Calculated properties

| Compound | Symmetry | Theory | Result |
|---|---|---|---|
| MnSnWO₆ | No. 102 | r2SCAN+U | largest atomic moment 4.17 μB; magnetisation 0.55 T; lead of parallel spins over the best other order 3 meV per magnetic atom |
| Gd₂Ta₂C₃ | No. 166 | r2SCAN+rVV10 | largest atomic moment 7.01 μB; magnetisation 0.00 T; size of the spin polarisation at Fermi level 0.0 %; lead of parallel spins over the best other order -39 meV per magnetic atom |
| CsTiCl3 | Cmcm | r2SCAN+rVV10 | largest atomic moment 1.35 μB; magnetisation 0.00 T |
| CsNbBr₃ | No. 194 | r2SCAN+rVV10 | largest atomic moment 1.66 μB; magnetisation 0.00 T; lead of parallel spins over the best other order -184 meV per magnetic atom |